Y4SbTe3 (I4/mmm, No. 139)
functional: r2SCAN+rVV10
minimum Y–Sb interatomic distance: 3.00 Å
minimum Y–Te interatomic distance: 3.07 Å

Mg2Ni3Sn (R-3m)
functional: DFT (r2SCAN)
minimum Ni–Sn interatomic distance: 2.49 Å
NN Mg–Mg separation: 2.89 Å

LaAsSe (Cmce, No. 64)
functional: r2SCAN+rVV10
NN As–As separation: 2.48 Å
minimum La–Se interatomic distance: 2.98 Å

C22H22CoN8O6S2 (P-1, No. 2)
functional: r2SCAN+rVV10
minimum N–H interatomic distance: 1.02 Å
minimum C–H interatomic distance: 1.08 Å
minimum C–N interatomic distance: 1.32 Å
NN C–C separation: 1.37 Å
minimum O–S interatomic distance: 1.46 Å
minimum Co–N interatomic distance: 2.10 Å

Mn3TiSb2(PO4)6 (P1, No. 1)
functional: r2SCAN+U
minimum P–O interatomic distance: 1.50 Å
minimum Mn–O interatomic distance: 1.85 Å
minimum Ti–O interatomic distance: 1.90 Å
minimum Sb–O interatomic distance: 2.00 Å

Cu3Ti3S8 (R-3m)
functional: DFT (r2SCAN)
minimum Cu–S interatomic distance: 2.24 Å
minimum Ti–S interatomic distance: 2.42 Å

Fr2AgBiBr6 (Fm-3m, No. 225)
functional: r2SCAN+rVV10
minimum Ag–Br interatomic distance: 2.79 Å
minimum Bi–Br interatomic distance: 2.85 Å
minimum Fr–Br interatomic distance: 3.98 Å

La2MgPt3Al4 (P-4m2, No. 115)
functional: DFT (r2SCAN)
minimum Pt–Al interatomic distance: 2.50 Å
minimum Mg–Al interatomic distance: 2.66 Å
minimum La–Pt interatomic distance: 3.30 Å

Sr5Cu2Zn5 (C2/m)
functional: DFT (r2SCAN)
minimum Cu–Zn interatomic distance: 2.50 Å
NN Zn–Zn separation: 2.98 Å
minimum Sr–Cu interatomic distance: 3.19 Å
minimum Sr–Zn interatomic distance: 3.22 Å

Zr5Ru4Zn (P4/mmm)
functional: DFT (r2SCAN)
minimum Zr–Ru interatomic distance: 2.82 Å
minimum Zr–Zn interatomic distance: 2.87 Å

AgAuP4 (Cmmm)
functional: DFT (r2SCAN)
NN P–P separation: 2.18 Å
minimum Au–P interatomic distance: 2.45 Å
minimum Ag–P interatomic distance: 2.60 Å

ordered Zr0.5Ti0.5B2 (P6/mmm, No. 191)
functional: DFT (r2SCAN)
NN B–B separation: 1.79 Å
minimum Ti–B interatomic distance: 2.39 Å
minimum Zr–B interatomic distance: 2.54 Å